PBEsol gives Si: silicon with 2 B added and 4 Si removed, in charge state −1, structure e073df an energy from the start of -0.11 eV.